Calculated properties

Al$_4$AsGa$_8$PSb$_{10}$ (Cm, #8) was studied in PET-OMAD-S (machine-learned potential), where its volume of the conventional unit cell equals 1320 Å³, its number of formula units Z equals 2 and its volume per atom equals 27.50 Å³.
Within r2SCAN+rVV10, Cs$_2$F$_4$H$_2$Sn (I4/mmm, #139) is found to have a unit-cell volume of 363.2 Å³, a number of formula units Z of 2 and a volume per atom of 20.18 Å³.
Within r2SCAN+SOC, LaIrZn (P-6m2) is found to have a conventional cell volume (3 atoms) of 65.99 Å³.
Within PBE+U, AlCuF$_6$Mn (P$\bar{3}$1c, #163) is found to have a unit cell volume (18 atoms) of 218.2 Å³.